DFT results

According to r2SCAN meta-GGA, the Eu-Mn-Al compound EuMn₄Al₈ (I4/mmm, No. 139) has a unscreened plasma energy of free electrons of 3.65 eV, a lowest plasmon of 16.21 eV, a sunlight absorbed by an opaque piece of 42 %, a daylight through a 10 nm film of 28 %, a width of hyperbolic range of 0.00 eV and a mean interband ε2 from 800 to 2500 nm of 40.
At the vdW-DF-cx level, Hf2CN4 (P-3m1) (+1% uniaxial strain along [0001]) shows an energy relative to the unstrained cell of 1.013 meV/atom and a uniaxial stress, positive in tension of 2.725 GPa.
According to HSE06 hybrid DFT, a defect pair of a Hf dopant on a Si site and a Mg dopant on a Si site (HfSi–MgSi) in β-Si₃N₄ (P6₃/m, No. 176) has a binding energy (positive if they attract) (Hf_Si(0) + Mg_Si(0) → Hf_Si–Mg_Si(0)) of 0.47 eV, a binding energy (positive if they attract) (Hf_Si(0) + Mg_Si(-1) → Hf_Si–Mg_Si(-1)) of 0.20 eV and a binding energy (positive if they attract) (Hf_Si(0) + Mg_Si(-2) → Hf_Si–Mg_Si(-2)) of 0.05 eV.
According to r2SCAN+rVV10, C₃₂H₂₆O₈ (P1̄, No. 2) has an energy above hull of 207 meV/atom, a cohesive energy of 5.23 eV/atom and a density of 1.51 g/cm³.
At the r2SCAN meta-GGA level, calcium rhodium oxide (CaRh₂O₄) (Pnma, No. 62) (absolute temperature 600 K) shows a median speed (heat carriers along the best direction) of 3.0 km/s and a median lifetime (heat carriers along the best direction) of 3.3 ps.
According to r2SCAN + SOC, platinum sulfide (PtS₂) (R3̄m, No. 166) (remark: The undoped crystal's own electrons and holes change the coefficient by 10 μV/K or more up to 10¹⁸ per cm³ at 900 K, and the second set's often at heavier doping and lower temperature too. Those values hang on the gap, and on giving electrons and holes the same relaxation time. r2SCAN usually makes a gap too narrow. HSE06 gives these bands a gap of 1.77 eV) has a undoped Seebeck coefficient (a, 600 K) of -405 μV/K, a undoped Seebeck coefficient (a, 900 K) of -284 μV/K, a undoped Seebeck coefficient (c, 600 K) of -736 μV/K and a undoped Seebeck coefficient (c, 900 K) of -561 μV/K.
At the r2SCAN meta-GGA level, CsCl-type LuZn shows a bulk modulus of 75 GPa.
According to r2SCAN meta-GGA, the Sc-Au-Ga compound Sc₂AuGa (P4/mmm, No. 123) has a field gradient Vzz (Sc) of 0.10 ×10²¹ V/m², a field gradient's asymmetry (Sc) of 0.00, a quadrupole coupling size (Sc) of 0.543 MHz, a highest NQR line (Sc) of 0.116 MHz, a field gradient Vzz (Ga) of -3.51 ×10²¹ V/m² and a field gradient's asymmetry (Ga) of 0.00.
According to r2SCAN + SOC, Ag₂HgGeTe₃Se (Cm, No. 8) (remark: The undoped crystal's own electrons and holes change the coefficient by 10 μV/K or more up to 10¹⁸ per cm³ at 300 K, up to 10¹⁹ at 600 K and up to 10²⁰ at 900 K, and the second set's often at heavier doping and lower temperature too. Those values, of which some even have their sign reversed, hang on the gap, and on giving electrons and holes the same relaxation time. r2SCAN usually makes a gap too narrow. HSE06 gives these bands a gap of 0.38 eV) has a undoped conductivity over relaxation time (best conducting, 300 K) of 0.21 ×10¹⁸ per Ω m s, a undoped conductivity over relaxation time (best conducting, 600 K) of 1.3 ×10¹⁸ per Ω m s, a undoped conductivity over relaxation time (best conducting, 900 K) of 3.7 ×10¹⁸ per Ω m s, a undoped conductivity over relaxation time (second, 300 K) of 0.17 ×10¹⁸ per Ω m s, a undoped conductivity over relaxation time (second, 600 K) of 1.1 ×10¹⁸ per Ω m s and a undoped conductivity over relaxation time (second, 900 K) of 2.8 ×10¹⁸ per Ω m s.
At the r2SCAN meta-GGA level, scandium nickel silicide (ScNiSi₃) (Cmmm, No. 65) shows a resistivity times mean free path along worst axis of 45.2 ×10⁻¹⁶ Ω m².
According to r2SCAN meta-GGA, Mn2FeCo4Ni5 (Pmm2) (remark: doubtful: it includes the strain energy of another functional's geometry) has an energy of formation of -0.06 eV/atom.
According to r2SCAN meta-GGA, the La-Ni-Ir compound La₂Ni₃Ir (R3̄m, No. 166) has a reflectance (450 nm) of 54 %, a reflectance (550 nm) of 49 %, a reflectance (633 nm) of 54 % and a reflectance (650 nm) of 57 %.
At the r2SCAN meta-GGA level, TbCu4Al8 (I4/mmm) shows a states at the Fermi level per eV per atom of its element (Tb 5d) of 0.58, a states at the Fermi level per eV per atom of its element (Cu 3d) of 0.067 and a states at the Fermi level per eV per atom of its element (Al 3p) of 0.18.
At the r2SCAN meta-GGA level, bismuth magnesium sulfide (Bi₂MgS₄) (C2/m, No. 12) shows a distance to the next valence band of 0.15 eV.
According to r2SCAN meta-GGA, yttrium aluminum titanium oxide (YAlTiO₅) (Pbam, No. 55) has a mean electron mass of 1.90 m_e.
At the r2SCAN meta-GGA level, SrGaO(BO₃) (Pccn, No. 56) shows a field gradient Vzz (Sr) of 3.75 ×10²¹ V/m², a field gradient's asymmetry (Sr) of 0.83, a quadrupole coupling size (Sr) of 27.7 MHz, a highest NQR line (Sr) of 4.34 MHz, a field gradient Vzz (Ga) of 2.40 ×10²¹ V/m² and a field gradient's asymmetry (Ga) of 0.90.
At the r2SCAN meta-GGA level, β-MoSi₂ (P6₂22, No. 180) (absolute temperature 300 K) shows a lattice thermal conductivity (a) of 16 W/(m K), a lattice thermal conductivity (b) of 16 W/(m K) and a lattice thermal conductivity (c) of 25 W/(m K). In experiments on MoSi2 (I4/mmm), the thermal conductivity is 49 W/(m K) (ceramic, 293 K). In experiments on MoSi2 (tetragonal, I4/mmm), the thermal conductivity is 49 W/(m K).
According to r2SCAN+U, Ag2CrF6 (P-1) has a shear modulus of 9.5 GPa, a Young's modulus of 26.4 GPa, a Poisson ratio of 0.39, a density of 5.23 g/cm³, a hydrostatic bulk modulus of 32.6 GPa and a universal anisotropy index of 16.
At the r2SCAN meta-GGA level, nickel gallium arsenide (Ni₆GaAs) (P4/mmm, No. 123) (remark: metallic, and in good metals electrons carry most of the heat) shows a bulk over shear modulus of 2.34, a longitudinal sound speed of 5.92 km/s, a transverse sound speed of 3.09 km/s, a mean sound speed of 3.46 km/s, a Debye temperature of 462 K and a minimum lattice thermal conductivity of 1.4 W/(m K).
At the r2SCAN meta-GGA level, NiPt6Cu (C2/m) shows a states at Fermi level with spin-orbit coupling of 1.10 per eV per atom and a cohesive energy with spin-orbit coupling of 4.99 eV/atom.
According to r2SCAN meta-GGA, HfZr3Bi2 (Cmmm) has a quadrupole coupling size (Bi) of 218 MHz and a highest NQR line (Bi) of 34.3 MHz.
According to r2SCAN+rVV10, francium potassium niobium telluride (Fr₂KNbTe₄) (I4̄2m, No. 121) (remark: elastically unstable) has a density of 4.99 g/cm³.
At the r2SCAN meta-GGA level, the (100) surface plane of Be₂Ge₃O₈ (C2/m, No. 12) shows a surface ionization energy of 7.15 eV.
At the r2SCAN meta-GGA level, yttrium copper zirconium sulfide (YCuZrS₄) (Imma, No. 74) shows an elastic constant (C44) of 39.8 GPa, an elastic constant (C55) of 42.4 GPa and an elastic constant (C66) of 27.6 GPa.